Calculations on La6Sb2PTe3 (space group C2/m, No. 12) with r2SCAN+rVV10 yield an energy above hull of 12 meV/atom, a cohesive energy of 5.28 eV/atom, a states at Fermi level of 0.41 per eV per atom, an unenhanced Sommerfeld coefficient of 11.6 mJ/(mol K²), a density of 6.23 g/cm³ and a formation energy with spin-orbit coupling of -1.774 eV/atom.
With DFT-r2SCAN, we obtain for CoPt4Cu2 (space group Cmmm, No. 65) an energy above hull of 92 meV/atom, a cohesive energy of 5.11 eV/atom, a states at Fermi level of 0.69 per eV per atom, an unenhanced Sommerfeld coefficient of 11.34 mJ/(mol K²), a density of 16.59 g/cm³ and a formation energy with spin-orbit coupling of -0.069 eV/atom.
With DFT-r2SCAN, we obtain for Y2Cu2O2TeS (space group P4mm, No. 99) a vibrational entropy (50 K) of 32.8 J/(mol K), a vibrational entropy (100 K) of 92.0 J/(mol K), a vibrational entropy (200 K) of 186.4 J/(mol K), a vibrational entropy (298 K) of 253.6 J/(mol K), a vibrational entropy (600 K) of 384.0 J/(mol K) and a vibrational entropy (1000 K) of 484.0 J/(mol K).
With DFT-r2SCAN, we obtain for a-W4N (remark: a learned potential made the glass) a vibrational entropy at 300 K of 3.85 k_B per atom and a zero-point energy of 40.5 meV/atom.
Calculations on the (100) surface of ScZrTiAl (space group P4/nmm) (4.2 Å film) with PBEsol+DMFT yield an electronic heat capacity coefficient γ of 15.700 mJ/(mol K²).
With DFT-r2SCAN, we obtain for Fe2Co2NiIrAl2 (space group P-4m2, No. 115) an energy above hull of 79 meV/atom, a cohesive energy of 5.18 eV/atom, a states at Fermi level of 0.37 per eV per atom, an unenhanced Sommerfeld coefficient of 7.04 mJ/(mol K²), a density of 9.08 g/cm³ and a formation energy with spin-orbit coupling of -0.455 eV/atom.
Calculations on Y3Sc3Ni (space group C2/m, No. 12) with DFT-r2SCAN yield an energy above hull of 116 meV/atom, a cohesive energy of 4.19 eV/atom, a states at Fermi level of 1.06 per eV per atom, an unenhanced Sommerfeld coefficient of 17.57 mJ/(mol K²) and a density of 4.18 g/cm³.
With r2SCAN+U, we obtain for CuMnTeO6 (space group P42nm, No. 102) an energy above hull of 0.0 meV/atom, a states at Fermi level of 0.16 per eV per atom, an unenhanced Sommerfeld coefficient of 3.33 mJ/(mol K²), a density of 6.07 g/cm³ and a formation energy with spin-orbit coupling of -1.292 eV/atom.
Calculations on AgPd2Se4 (space group Fd-3m) with DFT-r2SCAN yield an energy above hull of 27 meV/atom, a cohesive energy of 3.30 eV/atom, a states at Fermi level of 0.55 per eV per atom, an unenhanced Sommerfeld coefficient of 9.10 mJ/(mol K²) and a density of 6.80 g/cm³.
With DFT-r2SCAN, we obtain for YHf2NiCu2Al3 (space group Amm2, No. 38) an energy above hull of 40 meV/atom, a cohesive energy of 4.96 eV/atom, a states at Fermi level of 0.58 per eV per atom, an unenhanced Sommerfeld coefficient of 12.24 mJ/(mol K²), a density of 7.86 g/cm³ and a formation energy with spin-orbit coupling of -0.506 eV/atom.
With r2SCAN+rVV10, we obtain for YPSe3S (space group P-1, No. 2) an isochoric heat capacity (50 K) of 48.0 J/(mol K), an isochoric heat capacity (100 K) of 88.8 J/(mol K), an isochoric heat capacity (200 K) of 123.0 J/(mol K), an isochoric heat capacity (298 K) of 135.6 J/(mol K), an isochoric heat capacity (600 K) of 145.8 J/(mol K) and an isochoric heat capacity (1000 K) of 148.2 J/(mol K).
Calculations on C5H4CoNO3P (space group P21/c, No. 14) with r2SCAN+rVV10 yield an isochoric heat capacity (50 K) of 34 J/(mol K), an isochoric heat capacity (100 K) of 70 J/(mol K), an isochoric heat capacity (200 K) of 125 J/(mol K), an isochoric heat capacity (298 K) of 168 J/(mol K), an isochoric heat capacity (600 K) of 258 J/(mol K) and an isochoric heat capacity (1000 K) of 310 J/(mol K).
With DFT-r2SCAN, we obtain for La2YNi2B2N3 (space group I4/mmm, No. 139) an energy above hull of 47 meV/atom, a cohesive energy of 5.99 eV/atom, a states at Fermi level of 0.48 per eV per atom, an unenhanced Sommerfeld coefficient of 11.2 mJ/(mol K²) and a density of 6.80 g/cm³.
Calculations on alpha-SrCN2 (space group Pnma, No. 62) with DFT-r2SCAN yield a vibrational entropy (50 K) of 8.0 J/(mol K), a vibrational entropy (100 K) of 26.0 J/(mol K), a vibrational entropy (200 K) of 60.4 J/(mol K), a vibrational entropy (298 K) of 86.0 J/(mol K), a vibrational entropy (600 K) of 140.0 J/(mol K) and a vibrational entropy (1000 K) of 185.2 J/(mol K).
With DFT-r2SCAN, we obtain for Ba2AuGa2 (space group C2/c, No. 15) an energy above hull of 91 meV/atom, a cohesive energy of 3.21 eV/atom, a states at Fermi level of 0.44 per eV per atom, an unenhanced Sommerfeld coefficient of 5.20 mJ/(mol K²), a density of 7.00 g/cm³ and a formation energy with spin-orbit coupling of -0.577 eV/atom.
With DFT-r2SCAN, we obtain for Cd5ZnO6 (space group C2/m, No. 12) a vibrational entropy (50 K) of 29 J/(mol K), a vibrational entropy (100 K) of 101 J/(mol K), a vibrational entropy (200 K) of 235 J/(mol K), a vibrational entropy (298 K) of 335 J/(mol K), a vibrational entropy (600 K) of 530 J/(mol K) and a vibrational entropy (1000 K) of 680 J/(mol K).
With DFT-r2SCAN, we obtain for La3Y (space group Cmmm, No. 65) an energy above hull of 23 meV/atom, a cohesive energy of 3.96 eV/atom, a states at Fermi level of 1.49 per eV per atom, an unenhanced Sommerfeld coefficient of 14.00 mJ/(mol K²) and a density of 5.82 g/cm³.
With PBEsol+DMFT, we obtain for VRuFe4 (space group F-43m, No. 216) an electronic heat capacity coefficient γ of 117.60 mJ/(mol K²).
Calculations on Ca4PdAg (space group P4/mcc) with DFT-r2SCAN yield an energy above hull of 33 meV/atom, a cohesive energy of 2.91 eV/atom, a states at Fermi level of 0.63 per eV per atom, an unenhanced Sommerfeld coefficient of 8.88 mJ/(mol K²) and a density of 3.53 g/cm³.
With DFT-r2SCAN, we obtain for Ca2Ni3PdSn4 (space group P-4m2, No. 115) an energy above hull of 46 meV/atom, a cohesive energy of 3.99 eV/atom, a states at Fermi level of 0.50 per eV per atom, an unenhanced Sommerfeld coefficient of 11.8 mJ/(mol K²), a density of 6.86 g/cm³ and a formation energy with spin-orbit coupling of -0.464 eV/atom.
With DFT-r2SCAN, we obtain for ZrNiSi (space group Pnma) an energy above hull of 0.0 meV/atom, a cohesive energy of 5.94 eV/atom, a states at Fermi level of 0.16 per eV per atom, an unenhanced Sommerfeld coefficient of 1.11 mJ/(mol K²) and a density of 6.63 g/cm³.
Calculations on Co4GaSe8 (space group F-43m) with PBEsol+DMFT yield an electronic heat capacity coefficient γ of 25.99 mJ/(mol K²).
With DFT-r2SCAN, we obtain for ScPdPt2 (space group P4/mmm) an energy above hull of 0.0 meV/atom, a cohesive energy of 5.91 eV/atom, a states at Fermi level of 0.77 per eV per atom, an unenhanced Sommerfeld coefficient of 7.24 mJ/(mol K²), a density of 14.3 g/cm³ and a formation energy with spin-orbit coupling of -1.017 eV/atom.
With DFT-r2SCAN, we obtain for CaCu2Zn3 (space group P6/mmm) an energy above hull of 0.0 meV/atom, a cohesive energy of 2.62 eV/atom, a states at Fermi level of 0.39 per eV per atom, an unenhanced Sommerfeld coefficient of 5.58 mJ/(mol K²) and a density of 6.26 g/cm³.
Calculations on Pd8Cu2Sb (space group C2/m, No. 12) with DFT-r2SCAN yield an energy above hull of 15 meV/atom, a cohesive energy of 4.13 eV/atom, a states at Fermi level of 0.49 per eV per atom, an unenhanced Sommerfeld coefficient of 12.8 mJ/(mol K²), a density of 11.23 g/cm³ and a formation energy with spin-orbit coupling of -0.201 eV/atom.
With r2SCAN+rVV10, we obtain for KBi2 (space group Fd-3m) an isochoric heat capacity (50 K) of 54.0 J/(mol K), an isochoric heat capacity (100 K) of 68.4 J/(mol K), an isochoric heat capacity (200 K) of 73.2 J/(mol K), an isochoric heat capacity (298 K) of 74.1 J/(mol K), an isochoric heat capacity (600 K) of 74.7 J/(mol K) and an isochoric heat capacity (1000 K) of 74.7 J/(mol K).
With DFT-r2SCAN, we obtain for BaAuSnGe2 (space group I4mm, No. 107) an energy above hull of 37 meV/atom, a cohesive energy of 3.78 eV/atom, a states at Fermi level of 0.24 per eV per atom, an unenhanced Sommerfeld coefficient of 2.85 mJ/(mol K²), a density of 8.01 g/cm³ and a formation energy with spin-orbit coupling of -0.501 eV/atom.
Calculations on Zr6GaTe2 (space group P-62m) with DFT-r2SCAN yield an energy above hull of 0.0 meV/atom, a cohesive energy of 5.30 eV/atom, a states at Fermi level of 0.79 per eV per atom, an unenhanced Sommerfeld coefficient of 16.74 mJ/(mol K²), a density of 7.35 g/cm³ and a formation energy with spin-orbit coupling of -0.687 eV/atom.
Calculations on Au2PtIn (space group P4/mmm, No. 123) with DFT-r2SCAN yield an energy above hull of 86 meV/atom, a cohesive energy of 3.96 eV/atom, a states at Fermi level of 0.49 per eV per atom, an unenhanced Sommerfeld coefficient of 4.64 mJ/(mol K²), a density of 16.7 g/cm³ and a formation energy with spin-orbit coupling of -0.217 eV/atom.
With DFT-r2SCAN, we obtain for Ti2N2S (space group P63/mmc, No. 194) an energy above hull of 34 meV/atom, a cohesive energy of 5.99 eV/atom, a states at Fermi level of 0.02 per eV per atom, an unenhanced Sommerfeld coefficient of 0.25 mJ/(mol K²) and a density of 4.30 g/cm³.
With DFT-r2SCAN, we obtain for AlNbO4 (space group C2/m) an isochoric heat capacity (50 K) of 8.4 J/(mol K), an isochoric heat capacity (100 K) of 33.0 J/(mol K), an isochoric heat capacity (200 K) of 78.6 J/(mol K), an isochoric heat capacity (298 K) of 105.0 J/(mol K), an isochoric heat capacity (600 K) of 134.4 J/(mol K) and an isochoric heat capacity (1000 K) of 144.0 J/(mol K).
Calculations on Sn2Te5 (space group C2/m, No. 12) with r2SCAN+rVV10 yield an isochoric heat capacity (50 K) of 105.0 J/(mol K), an isochoric heat capacity (100 K) of 149.1 J/(mol K), an isochoric heat capacity (200 K) of 167.3 J/(mol K), an isochoric heat capacity (298 K) of 171.5 J/(mol K), an isochoric heat capacity (600 K) of 173.6 J/(mol K) and an isochoric heat capacity (1000 K) of 174.3 J/(mol K).